KTO (KTaO3) (#148) by PET-MAD-S 1.6+D3(BJ) (machine-learned potential) => cell volume (hexagonal axes, 30 atoms) 448.6 Å³
Cu2HgS2 (#5) by r2SCAN meta-GGA => cell volume (Z = 4) 394.6 Å³
rock-salt TiC (Fm-3m) by SCAN => cell volume (8 atoms) 80.92 Å³
BaCu2O2 (#141) by r2SCAN meta-GGA => cell volume (20 atoms) 329.4 Å³
Bi3AsTe6 (#160) by r2SCAN+rVV10 => cell volume (hexagonal axes) 996.9 Å³, number of atoms in the cell 30
Be2GeSiN4 (#7) by r2SCAN+rVV10 => cell volume 140.0 Å³, number of atoms in the cell 16
C20H12F2N4O4 (#9) by rVV10 => cell volume (168 atoms) 1649 Å³, volume per atom 9.818 Å³
C8H9BrN2O3 (P-1) by r2SCAN+D4 => cell volume 487.9 Å³, number of formula units Z 2
Fe2NiB2 (#127) by SevenNet-0 (machine-learned potential) => cell volume (10 atoms) 84.99 Å³
IrPt2Al4 (#12) by r2SCAN meta-GGA => cell volume (Z = 2) 217.3 Å³
Cs2Sr2BiAs (#99) by r2SCAN+rVV10 => cell volume 268.1 Å³, number of atoms in the cell 6
L10 NbIr by DFT-LDA => cell volume 30.66 Å³, number of atoms in the cell 2